crystal	space group	theory	result
rock-salt silicon carbide	#225	DFT (PBEsol)	conventional cell volume (8 atoms) 66.15 Å³
Ba2AuSb	#225	MS0	conventional cell volume 561.8 Å³; number of formula units Z 4
EuAuSb	#194	DFT (LDA)	conventional cell volume (6 atoms) 146.5 Å³
Sr4SnN4	P-1	hybrid DFT (HSE06)	unit cell volume (18 atoms) 346.0 Å³
Pb2TiTaO6	#123	SevenNet-0 (machine-learned potential)	cell volume (10 atoms) 132.2 Å³
C40 VSi2	P6422	PBE+D3	volume of the unit cell 110.2 Å³; number of formula units Z 3; volume per atom 12.25 Å³
Ga8SiGe3O4	C2	DFT (r2SCAN)	cell volume 541.4 Å³; number of formula units Z 2
Zr3RuCd2	P4/mmm	r2SCAN-L	conventional cell volume (6 atoms) 122.3 Å³; volume per atom 20.38 Å³